DFT results

## Fe₂Rh₃Al (No. 65)
DFT (r2SCAN) results
average Bader volume of Fe: 10.2 Å^3
average Bader volume of Rh: 18.1 Å^3
average Bader volume of Al: 5.3 Å^3

## YRu4Sn6 (I-42m)
DFT (r2SCAN) results
resistivity at 300 K with current parallel to a: 280 μΩ·cm
resistivity ρc at T = 300 K: 250 μΩ·cm

## Ag0.5Cu1.5CdSiS4 (Pmn21), random alloy
DFT (r2SCAN) results
ΔE_mix: 7.6 meV/atom
Ω (regular solution model): 0.162 eV per shared site
density ρ: 4.37 g/cc
volume in excess of the Vegard's law prediction: -0.2 %

## MgZnS2 (Cm), electrons
HSE06 with spin–orbit coupling results
maximum PF/τ at 300 K: 2.0 ×10¹⁰ W/(m K² s)
maximum PF/τ at 600 K: 5.5 ×10¹⁰ W/(m K² s)
maximum PF/τ at 900 K: 9.9 ×10¹⁰ W/(m K² s)

## Ba₈Pt₃As (No. 166)
r2SCAN+rVV10 results
interstitial electron count per f.u.: 0.07

## BaMg2Bi2 (P-3m1), O on Bi's site
r2SCAN+rVV10 with HSE06 band edges results
emission FWHM at 300 K for electron capture in charge state +1: 0.24 eV

## CaCd₃F₈ (No. 221)
DFT (r2SCAN) results
first-neighbor distance r(Ca–F): 2.34 Å
first-neighbor distance r(Cd–F): 2.34 Å

## Li₃AlGa₂O₆ (No. 12)
DFT (PBEsol) results
remark: without LO-TO splitting
top zone-centre optical mode: 603 cm^-1